DFT results

CaB3O5(OH) (space group #33) was studied in HSE06, where its theoretical E_gap equals 7.55 eV. BaCo3(P2O7)2 (space group #14) was studied in r2SCAN+U, where its elastic constant C46 equals -2.5 GPa. Al4P3Sb (space group Amm2) (-3.6% uniaxial strain along [100], other dimensions held) was studied in B3PW91, where its theoretical E_gap equals 0.96 eV. ReMoS3Te (space group P3m1) (at 6 GPa) was studied in rVV10, where its D(E) averaged from about 0.2 eV below to about 0.2 eV above EF equals 0.361 states/eV per atom. Ba2SrNa (space group #47) was studied in PET-MAD-S 1.6 (machine-learned potential) (remark: doubtful: it relaxed to a cell whose proportions differ from the given one's by over 8%), where its lowest Γ-point phonon frequency excluding acoustic modes (imaginary reported as negative) equals 31.92 cm^-1. Within r2SCAN, MnCu3 (space group #139) is found to have a net magnetization of 1.03 μB/atom. Cu4P (space group I-42m) was studied in r2SCAN, where its reflectivity at 450 nm equals 54 %, its reflectivity at 550 nm equals 56 %, its reflectivity at 633 nm equals 51 % and its reflectivity at 650 nm equals 50 %. Within r2SCAN, WMo4Cr (space group P4/mmm) is found to have a magnetisation μ0M of 0.041 T and a spin polarization at the Fermi level of -13 %. Within r2SCAN with HSE06 band edges, Ca on Ti's site in anatase TiO2 (space group I41/amd) (in the growth that favours it most) (remark: further charges may be stable) is found to have a defect formation enthalpy with the Fermi energy at midgap of 3.21 eV. Nb2GaN (space group #194) was studied in r2SCAN, where its EFG Vzz (Nb) equals 4.22 ×10²¹ V/m², its EFG asymmetry parameter η at the Nb site equals 0.00, its absolute value of eQV_zz/h at the niobium nucleus equals 32.7 MHz, its highest pure quadrupole resonance frequency of niobium equals 5.45 MHz, its EFG Vzz (Ga) equals -14.0 ×10²¹ V/m² and its EFG asymmetry parameter η at the Ga site equals 0.00. Within r2SCAN, Ag2Ga2SeS3 (space group #5) is found to have a 1D u_rms(Ag) at 0 K of 0.055 Å, a 1D u_rms(Ga) at 0 K of 0.045 Å, a 1D u_rms(Se) at 0 K of 0.045 Å and a 1D u_rms(S) at 0 K of 0.053 Å. Within r2SCAN+U, LiMnVO4 (space group Cmcm) is found to have an effective hole mass parallel to b of 4.6 mₑ, a hole eff. mass (a direction) of 8.3 mₑ and a hole effective mass along c of 11 mₑ. Within rev-vdW-DF2, CdSnS2 (space group #12) is found to have a theoretical E_gap of 0.00 eV. A (10-13) slab of TbPt2Sn (space group #194) (terminated by Sn over TbPt2) was studied in r2SCAN, where its WF equals 3.94 eV. Ba2CrO4 (space group P21/c) was studied in r2SCAN+U, where its VB1–VB2 splitting in the spin channel of the VBM equals 0.00 eV. VW (space group #65) was studied in r2SCAN, where its bandwidth of hyperbolic dispersion equals 0.00 eV and its mean interband ε″ (800–2500 nm) equals 27.